Simulation summary

Compound & Space group & Functional & Remark & B/G & Longitudinal speed of sound [km s⁻¹] & Speed of sound (transverse waves) [km s⁻¹] & Mean sound velocity vm [km s⁻¹] & Debye temperature [K] & Minimal lattice thermal conductivity (k_min) [W m-1 K-1] \\
\hline
cubic SrPdGe & P213 & r2SCAN & metallic, and in good metals electrons carry most of the heat & 3.79 & 3.89 & 1.72 & 1.94 & 199 & 0.49 \\
orthorhombic La2CuSi3 & Fmmm & r2SCAN & metallic, and in good metals electrons carry most of the heat & 1.36 & 5.81 & 3.54 & 3.91 & 419 & 0.93 \\
rhombohedral RbK2Ag3Bi2 & R-3m & r2SCAN+rVV10 & - & 1.80 & 2.55 & 1.44 & 1.60 & 151 & 0.30 \\
hexagonal LaPtZn & P-62m & r2SCAN & metallic, and in good metals electrons carry most of the heat & 3.13 & 3.56 & 1.69 & 1.90 & 202 & 0.50 \\
triclinic TlAuH2Cl8 & P-1 & r2SCAN+rVV10 & - & 2.08 & 2.12 & 1.15 & 1.28 & 131 & 0.29 \\
tetragonal MnSn4Te5 & I4 & r2SCAN+rVV10 & - & 1.58 & 3.49 & 2.05 & 2.27 & 217 & 0.43 \\
rhombohedral BaYSe2 & R-3m & r2SCAN+rVV10 & metallic, and in good metals electrons carry most of the heat & 1.71 & 4.42 & 2.53 & 2.81 & 274 & 0.56 \\
monoclinic AgC5O3NH4S & C2 & r2SCAN+rVV10 & - & 3.76 & 3.84 & 1.70 & 1.92 & 262 & 0.84 \\
VIrZn2 & F-43m & r2SCAN & - & 5.50 & 4.65 & 1.78 & 2.02 & 252 & 0.80 \\
tetragonal ZrTiPdAg & P4mm & r2SCAN & metallic, and in good metals electrons carry most of the heat & 2.13 & 4.95 & 2.66 & 2.97 & 339 & 0.84 \\
monoclinic AgHfO(PO4) & C2/c & r2SCAN & - & 2.91 & 4.86 & 2.36 & 2.65 & 335 & 0.96 \\
cubic AuAsF6 & Ia-3 & r2SCAN & - & 8.74 & 2.81 & 0.88 & 1.01 & 126 & 0.45 \\
cordylite (NaBaCe2(CO3)4F) & - & r2SCAN+U & - & 2.42 & 5.38 & 2.78 & 3.11 & 401 & 1.1 \\
orthorhombic Ba4Pd3Si & Pmm2 & r2SCAN & metallic, and in good metals electrons carry most of the heat & 2.97 & 2.65 & 1.28 & 1.44 & 135 & 0.29 \\
orthorhombic Nb4Mn3Fe & Pmmm & r2SCAN & metallic, and in good metals electrons carry most of the heat & 2.45 & 6.27 & 3.22 & 3.61 & 443 & 1.2 \\
UCoGe & Pnma & r2SCAN & metallic, and in good metals electrons carry most of the heat & 2.02 & 3.88 & 2.12 & 2.36 & 270 & 0.67 \\